First-principles data

Hf3Ti5Si8 (#25) by r2SCAN meta-GGA -> volume of the conventional unit cell 253.5 Å³, number of formula units Z 1
Sc2CaHfO6 (R3) by SevenNet-l3i5 (machine-learned potential) -> volume of the conventional unit cell (hexagonal axes) 382.4 Å³, number of atoms in the cell 30
InZr4Se8 (R-3m) by r2SCAN+rVV10 -> cell volume V (hexagonal axes, 39 atoms) 1075 Å³, volume per atom 27.56 Å³
Zr2PbN (#194) by r2SCAN meta-GGA -> cell volume 143.2 Å³, number of atoms in the cell 8
indium monofluoride (InF) (#225) by DFT-LDA -> cell volume V (Z = 4) 150.2 Å³
SnGeMo2O8 (#44) by DFT (PBEsol) (remark: not the ground state) -> cell volume V (24 atoms) 265.3 Å³
GaAl4AsP4 (#82) by GFN1-xTB (tight binding) -> conventional cell volume 432.1 Å³, number of formula units Z 2
Ca2SnTe3 (#71) by HSE06 hybrid DFT -> unit-cell volume 391.6 Å³, number of formula units Z 2
WGeSi2O8 (#12) by DFT (PBEsol) -> cell volume 221.0 Å³, number of formula units Z 2
NaCuGe2Te3 (#186) by HSEsol -> volume of the unit cell 354.6 Å³, number of formula units Z 2
B2 CoAl (Pm-3m) by SCAN -> volume of the conventional unit cell (2 atoms) 22.24 Å³
vacancy-ordered double perovskite cesium chloroplatinate by r2SCAN+SOC -> cell volume 1106 Å³, number of atoms in the cell 36
LiCuBi2S6 (#146) by DFT (PBEsol) -> cell volume (hexagonal axes) 630.4 Å³, number of formula units Z 3, volume per atom 21.01 Å³
Na2ZnS2 (#115) by r2SCAN meta-GGA -> unit cell volume (5 atoms) 96.85 Å³, volume per atom 19.37 Å³
NiZnO2 (#115) by rigid-ion Morse (force field) (remark: not the ground state; doubtful: it relaxed to a cell whose proportions differ from the given one's by over 8%) -> unit cell volume (4 atoms) 47.07 Å³
Mg2Sc2Pt3 (#166) by r2SCAN meta-GGA -> volume of the unit cell (hexagonal axes) 389.0 Å³, number of formula units Z 3, volume per atom 18.52 Å³
V4SiSb2 (I4/mcm) by MACE-MPA-0 (machine-learned potential) -> unit cell volume (28 atoms) 454.5 Å³
NH4In2I3 (P3m1) by rev-vdW-DF2 -> unit cell volume (Z = 1) 225.5 Å³, volume per atom 22.55 Å³
LiHf2H6 (Immm) by r2SCAN meta-GGA -> unit cell volume 151.9 Å³, number of atoms in the cell 18
Ga4N2PAs (I-42m) by PBEsol+D3 -> unit cell volume 257.1 Å³, number of formula units Z 2, volume per atom 16.07 Å³
Mg2Ti4CN (#164) by HSE06 hybrid DFT -> volume of the unit cell (Z = 1) 118.6 Å³, volume per atom 14.83 Å³
BaSrMg2Si2 (#99) by r2SCAN meta-GGA -> cell volume V 163.3 Å³, number of formula units Z 1, volume per atom 27.21 Å³
InAlSe3 (#161) by MACE-MPA-0 (machine-learned potential) -> unit cell volume (hexagonal axes) 701.3 Å³, number of formula units Z 6
MgHfCuIn (#44) by DFT (PBEsol) -> cell volume V (Z = 2) 146.8 Å³
Li3NbS4 (#215) by PET-OMAD-S (machine-learned potential) -> volume of the conventional unit cell (Z = 1) 218.6 Å³, volume per atom 27.32 Å³
Ca3SnTe4 (#123) by r2SCAN meta-GGA -> conventional cell volume 260.6 Å³, number of formula units Z 1
GeSiO4 (#4) by r2SCAN meta-GGA -> unit cell volume 173.4 Å³, number of formula units Z 2, volume per atom 14.45 Å³
TiTa4C5 (I4/m) by r2SCAN meta-GGA -> cell volume V 218.6 Å³, number of atoms in the cell 20, volume per atom 10.93 Å³
GaAl5N5As (#8) by r2SCAN meta-GGA -> cell volume V 292.5 Å³, number of formula units Z 2
Hg2O (Pn-3m) by DFT (PBEsol) -> cell volume V (6 atoms) 136.4 Å³, volume per atom 22.74 Å³
alpha-quartz BeF2 (P3121) by r2SCAN+U -> cell volume V 97.47 Å³, number of atoms in the cell 9, volume per atom 10.83 Å³
LaIrBiO6 (P312) by r2SCAN+rVV10 -> unit-cell volume 131.1 Å³, number of formula units Z 1